Calculations on Tl2BaSb2 (P-6m2) with r2SCAN with spin-orbit coupling yield an E_inv (r2SCAN, negative for inverted bands) of -1.02 eV.